compound, space group, system, theory, remark, result, experiment
Pt3Mg2O8, No. 12, -, r2SCAN+SOC, -, undoped conductivity over relaxation time (900 K) 0.00024 ×10¹⁸ per Ω m s, -
Pb3Zn3V2TeO14, P321, -, the RPA on formation and cohesion (on r2SCAN's orbitals), -, formation energy by the RPA -1.80 eV per atom, -
ordered Cs0.75Rb0.25O2, No. 5, -, OFR2, -, density of states within about 0.4 eV of the Fermi level 1.296 states/eV per atom, -
Ti2NpBa3O9, No. 164, recoil-free γ-ray resonance absorption by neptunium-237, DFT (r2SCAN), -, isomer shift against NpAl2 (Np) -13 mm/s, -
AlPtSr, No. 198, -, DFT (r2SCAN), -, permittivity at 633 nm (ε1) 0.77; permittivity at 633 nm (ε2) 12, -
a-Si0.62Al0.15B0.14Ti0.09O1.855, -, -, r2SCAN with HSE06's shift, a learned potential made the glass, calculated Tauc gap 4.774 eV; refractive index at 633 nm 1.532, -
C7H6N4, No. 14, -, r2SCAN+rVV10, -, mean Bader basin volume (C) 10.4 Å³; mean Bader basin volume (H) 6.1 Å³; mean Bader basin volume (N) 13.1 Å³, -
CuTiSb, No. 216, -, r2SCAN+rVV10, -, density 6.95 g/cm³; cohesive energy 4.08 eV/atom; states at Fermi level 0.823 per eV per atom, -
NaSrAuSe2, P2/c, -, r2SCAN+rVV10, -, volume 27 Å³ per atom, -
NiCu2O4, No. 88, -, r2SCAN+U, -, mean Bader basin volume (Cu) 8.5 Å³; mean Bader basin volume (Ni) 8.9 Å³; mean Bader basin volume (O) 10.3 Å³, -
Fe3La2, No. 164, -, r2SCAN+rVV10, -, bulk modulus 33 GPa, -
"cubic copper(I) iodide (110)/cubic cadmium selenide (110) interface, coincidence cell 2", -, -, r2SCAN+rVV10 with dielectric-dependent hybrid r2SCAN band edges, this method missed its lab check, valence offset (film less substrate) 0.75 eV; conduction offset (film less substrate) 1.93 eV, -
FeTlO3, No. 62, -, r2SCAN+U, -, distance to the next valence band of its spin 0.00 eV, -
C10H14Cl4, No. 4, -, r2SCAN+rVV10 shifted to the HSE06 gap, -, refractive index at long wavelengths 1.68; electronic permittivity 2.84; refractive index at 589 nm 1.70; birefringence at long wavelengths 0.117; birefringence at 589 nm 0.126; Abbe number 49, -
AlGaAgNi, No. 216, -, DFT (PBEsol), without LO-TO splitting, highest zone-center phonon 248 cm⁻¹, -
Sr8GeBi5, No. 82, -, r2SCAN+rVV10, -, magnetic moment 0.0 μB per atom, -
MgAsP, No. 21, -, DSH, -, onset of strong absorption (10 per μm) 2.752 eV; reflectance at 589 nm 29.61 %; refractive index at 589 nm 3.387; extinction coefficient at 589 nm 0.056; refractive index at 193 nm 1.912; extinction coefficient at 193 nm 2.416, -
Au2YLa3, No. 26, -, DFT (r2SCAN), -, plasma frequency 2.58 eV; rms Fermi velocity 3.01 ×10⁵ m/s; resistivity times mean free path 23.2 ×10⁻¹⁶ Ω m²; lowest plasma frequency 1.92 eV; highest plasma frequency 2.94 eV; resistivity times mean free path along best axis 18.7 ×10⁻¹⁶ Ω m², -
germanium monosulfide (100)/magnesium metavanadate (10-1) interface, -, -, r2SCAN+rVV10 with HSE06 band edges, -, valence offset (film less substrate) 3.10 eV; conduction offset (film less substrate) 0.80 eV, -
Nb2AgPS10, No. 15, -, r2SCAN+rVV10, -, electron mass within layers 0.92 m_e; electron density of states mass 2.0 m_e; effective density of conduction states at 300 K 7.3e+19 per cm³; distance to the next conduction band 0.07 eV; hole mass 12 m_e; hole mass within layers 9.8 m_e, -
TlSbS2, P-1, -, DFT (r2SCAN), -, bulk modulus 18 GPa, -
P6/mmm NbAu2(10-10) on I41/amd TbPO4(100), -, -, r2SCAN+rVV10 with HSE06 band edges, this method failed a lab check: a barrier's change between two metals on one substrate; 4f levels left out, electron barrier 3.37 eV; hole barrier 4.54 eV, -
nickel(III) oxide, No. 167, -, DFT (r2SCAN), -, bulk modulus 235 GPa, -
iron aluminate, No. 141, -, r2SCAN+U, -, shear modulus 86 GPa; Young's modulus 226 GPa, "FeAl2O4 (hercynite spinel, Fd-3m): shear modulus = 84 GPa"
NbB3, C2/c, -, DFT (PBEsol), -, superconducting gap 0.11 meV; London penetration depth 49 nm; coherence length 780 nm; Sommerfeld coefficient with phonon enhancement 2.9 mJ/(K² mol of formula units); states of both spins at Fermi level 0.22 per eV per atom; plasma energy 4.8 eV, -
La6PSb5, C2/m, -, DFT (r2SCAN), -, density of states within about 0.4 eV of the Fermi level 0.125 states/eV per atom, -
Bi5La6Se, No. 12, -, r2SCAN+rVV10, -, mean Bader basin volume (La) 25.0 Å³; mean Bader basin volume (Bi) 46.4 Å³; mean Bader basin volume (Se) 37.5 Å³, -
Ta2HfN, No. 129, -, r2SCAN-L, -, density of states within about 0.2 eV of the Fermi level 0.675 states/eV per atom, -
W7HfN12, No. 162, (2-1-14)-oriented surface, DFT (r2SCAN), -, work function 5.1 eV, -
Li7NbO6, R3, -, hybrid DFT (HSE06), -, calculated band gap 5.4 eV, -
tin selenide monolayer in contact with ruthenium (10-11), -, -, r2SCAN+rVV10, the sheet didn't stay whole, unrelaxed work of separation 3.434 J/m²; spacing 2.057 Å; work function of the contact 5.052 eV; change of vacuum level on adding the sheet -0.510 eV, -
rutile NiF2, P42/mnm, at 300 K, r2SCAN+U, -, median free path (heat carriers) 24 nm; median speed (heat carriers) 3.0 km/s; median lifetime (heat carriers) 7.1 ps, -